DFT results

orthorhombic-I HfO2 in Pbca, Ni_Hf by r2SCAN with HSE06 band edges (remark: further charges may be stable) => unpaired electrons (charge -4) 0.00